Computed values

formula; space group; theory; result
CdScGaC₂; P-4m2; DFT (LDA); "cell volume 74.61 Å³; number of formula units Z 1"
ordered Hf₀.₅Ti₀.₅Se₁.₂₅S₀.₇₅; P1; rVV10; volume of the unit cell (12 atoms) 278.1 Å³
ordered Cd₀.₆Zn₀.₄Se₀.₄Te₀.₆; R3m; DFT (PBEsol); "cell volume V (hexagonal axes) 875.0 Å³; number of atoms in the cell 30"
Cu₂MgSnSe₄; I-42m; DFT (r2SCAN); "unit cell volume 384.2 Å³; number of atoms in the cell 16; volume per atom 24.01 Å³"